{"compound": "CdZnCs4Sb2H2", "space_group": "No. 6", "system": "under uniaxial strain of +1% in the [001] direction", "method": "HSE06", "calculated smallest direct gap [eV]": 1.889}